First-principles data

Mg4YS5 [I4/mmm] was studied in r2SCAN, where its spectral position of the reflectivity minimum equals 650 nm and its reflectance at the dip equals 7 %.
Pd3FeSb8 [R-3] was studied in r2SCAN, where its mean Bader atomic volume of iron equals 14.2 Å^3, its mean Bader atomic volume of palladium equals 19.8 Å^3 and its mean Bader atomic volume of antimony equals 25.1 Å^3.
WTa2N3 [P-62c] (lattice parameters set to Ta2NbN3 values) was studied in r2SCAN, where its lowest zone-center optical phonon frequency (negative if imaginary) equals 105.7 cm-1.
Within r²SCAN with HSE06 band edges, F on O's site in BiGaTeO6 [P312] is found to have an emission FWHM at 300 K for hole capture in charge state -1 of 0.66 eV.
ordered BeTe0.5Se0.5 [P-4m2] (evaluated at temperature T = 300 K) was studied in r2SCAN, where its phononic part of the thermal conductivity for heat flow along the crystallographic a axis equals 50 W/(m K), its phonon thermal conductivity along b equals 50 W/(m K) and its lattice thermal conductivity κl in the c direction equals 38 W/(m K).
Within r²SCAN shifted to the HSE06 gap, ZnRb4F6 [R-3c] is found to have an energy at which direct absorption first reaches 1 per micrometre of 7.80 eV, a theoretical absorption edge offset above Eg of 0.87 eV, an energy at which direct absorption first reaches 10 per micrometre of 8.61 eV, an optical absorption coefficient for vertical transitions at a wavelength of 589 nm of 0.00 per μm and a theoretical maximum power conversion efficiency of a 0.5 μm thick solar cell from direct absorption of 0.0 %.
Within r2SCAN, Ir3MgCa2 [P6_3/mmc] is found to have a formation energy of -0.45 eV atom⁻¹.
Within r2SCAN, VSc2C2 [C2/c] is found to have a stiffness coefficient c11 of 327 GPa, a stiffness coefficient c12 of 70.1 GPa, a stiffness coefficient c13 of 80.7 GPa, a stiffness coefficient c22 of 210 GPa, a stiffness coefficient c23 of 66.5 GPa and a stiffness coefficient c33 of 325 GPa.
Within r2SCAN, a neutral N vacancy in Sc4Ti3N7 [R-3] (N-rich) is found to have a formation energy of 3.87 eV.
Ag2CdSiTe4 [I-42m] was studied in PBE0, where its theoretical band gap Eg equals 1.66 eV.
Within r²SCAN+U, RuCo2BaO5 [P6_3mc] is found to have a net spin moment of 0.00 Bohr magnetons per atom.
Within MACE-MPA-0 (machine-learned potential), GaBSbAs [Pmm2] (remark: doubtful: it relaxed to a cell whose proportions differ from the given one's by over 8%) is found to have a mean atomic volume of 20.5 A^3/atom.
A neutral germanium vacancy defect (site 5 of 12) in ordered Sn0.125Ge0.75Si0.125 [Cm] (32-site supercell) was studied in r2SCAN, where its electronic density of states near the Fermi level (within about 0.4 eV) equals 0.127 states/eV per atom.
Within HSE06, a chlorine substitutional on oxygen in C19H20O [Cmc2_1] is found to have a donor level (0/+) above Ev of 0.71 eV, a donor level (0/+) below Ec of 3.67 eV, an acceptor level (-/0) above Ev of 4.30 eV and an acceptor level (-/0) below Ec of 0.08 eV.
CB electrons in ScBaF5 [C2/c] was studied in HSE06 + SOC (remark: The electrons are so heavy that they may hop rather than move in bands, which the calculation assumes), where its thermopower S with 1e+18 carriers/cm³ at 300 K equals -787 μV K⁻¹, its thermopower S with 1e+19 carriers/cm³ at 300 K equals -589 μV K⁻¹, its thermopower S with 1e+20 carriers/cm³ at 300 K equals -391 μV K⁻¹ and its thermopower S with 1e+21 carriers/cm³ at 300 K equals -196 μV K⁻¹.
Nb4MoGaAl2 [I4/mcm] was studied in r2SCAN, where its mean atomic volume equals 16.7 A^3/atom.
Within HSE06+D3, C4H5N3O2 [P1] is found to have a theoretical smallest valence-to-conduction band gap at the same k-point of 3.386 eV and a reciprocal of the direction-averaged inverse hole effective mass of 1.698 m0.
An arsenic-on-phosphorus antisite in ordered GaAs0.75P0.25 [P-43m] (growth conditions giving the lowest defect formation energy) was studied in r²SCAN with HSE06 band edges, where its formation energy (charge 0, Fermi level at VBM) equals -0.03 eV.
GaSbS3 [Pnma] was studied in r²SCAN+rVV10, where its bulk-to-shear modulus ratio equals 1.53, its longitudinal wave velocity equals 3.32 km/s, its shear-wave speed cs equals 1.96 km/s, its average sound velocity equals 2.18 km/s, its Debye characteristic temperature equals 229 K and its minimum lattice thermal conductivity κ_min equals 0.50 W/(m K).
Within r²SCAN+U, Ni2Mn3SbP6O24 [P1] is found to have a stiffness coefficient c44 of 43.5 GPa, a stiffness coefficient c55 of 31.1 GPa, a stiffness coefficient c66 of 50.7 GPa, a stiffness coefficient c14 of 1.1 GPa, a stiffness coefficient c15 of -5.6 GPa and a stiffness coefficient c16 of -10.1 GPa.
Within PBEsol+DMFT, molybdenum tetraphosphide (MoP4) [C2/m] is found to have a max. long-lived d moment (PM state) of 0.135 μB, a largest instantaneous d-shell magnetic moment of 1.672 μB and a quasiparticle mass renormalization of 1.085.
RhCoAl2 [Fm-3m] was studied in r2SCAN, where its compression modulus equals 205 GPa.
TlNa3O2 [Pnma] was studied in r2SCAN, where its dominant Raman mode frequency equals 73 cm-1, its percentage of the total Raman spectral area in the strongest line equals 13, its scattering efficiency of the strongest Raman-active phonon equals 72 ×10⁻⁹ per cm per sr, its total Raman scattering efficiency equals 540 ×10⁻⁹ per cm per sr and its mean optical dielectric constant equals 4.48.
C2H2KN5O2 [P2_1/c] was studied in r²SCAN+rVV10, where its n(K 3p) per atom summed over filled states equals 6.0, its VBM-referenced center of mass of the occupied K 3p partial DOS equals -10.88 eV, its n(C 2p) per atom summed over filled states equals 2.6, its VBM-referenced center of mass of the occupied C 2p partial DOS equals -5.03 eV, its n(O 2p) per atom summed over filled states equals 4.5 and its VBM-referenced center of mass of the occupied O 2p partial DOS equals -2.68 eV.
Within r2SCAN, Fe6Ta7 [R-3m] is found to have a root-mean-square displacement of Ta along one axis at 298 K of 0.061 angstrom and a root-mean-square displacement of Fe along one axis at 298 K of 0.062 angstrom.
Hg2U [P6/mmm] was studied in PBEsol, where its formation energy equals 0.09 eV atom⁻¹. As measured, Hg2U (P6/mmm) has a formation enthalpy of -3.9 kcal/mol.
PdLi2O2 [Immm] (evaluated at temperature T = 600 K) was studied in r2SCAN, where its 100 × F_cubic/F_harmonic at classical thermal displacements equals 27, its percentage contribution of four-phonon processes to the scattering of heat-carrying phonons equals 16 and its coherences' conductivity κC as a percentage of total lattice thermal conductivity equals 4.
Sc6ZrIn5 [Immm] was studied in r2SCAN, where its crystal density equals 5.71 g/cm^3.
Within AM05, Pt3PdTi4Ge4 [P-43m] is found to have a mean atomic volume of 17.1 A^3/atom.
Within r²SCAN+U+rVV10, AuVCl6 [P21/c] is found to have a crystal density of 3.80 g/cm^3 and an energy relative to competing phases of 20 meV atom⁻¹.
TiCoSr2O6 [Fm-3m] was studied in r²SCAN+U, where its modulus of elasticity in shear equals 114 GPa, its Young's modulus of elasticity equals 283 GPa, its transverse contraction ratio equals 0.24, its crystal density equals 5.59 g/cm^3, its K equals 185 GPa and its AU equals 0.08.
Within r2SCAN, In11AgSr [C2/m] is found to have an ε1 at 633 nm of -32 and an imaginary permittivity ε″ at 633 nm of 25.